crystal & space group & case & theory & remark & result \\
\hline
Sc2CaSnO6 & R3 & - & PBEsol & - & lowest optical phonon at the zone centre (negative if imaginary) 168.3 cm⁻¹; mean electronic relative permittivity 4.436; long-wavelength refractive index (mean over directions) 2.106; birefringence (extraordinary less ordinary index) -0.072 \\
Ba3Ga2O6 & I4/mmm & on the lattice of Sr3Ga2O6 & LDA & - & lowest optical phonon at the zone centre (negative if imaginary) 68.91 cm⁻¹ \\
Ir2Cu2Rh & C2/m & - & PBEsol & doubtful: it relaxed to a cell whose proportions differ from the given one's by over 8% & lowest optical phonon at the zone centre (negative if imaginary) 59.53 cm⁻¹ \\
Ti2TaAl3 & Cmmm & - & optB88-vdW & - & lowest optical phonon at the zone centre (negative if imaginary) 180.2 cm⁻¹ \\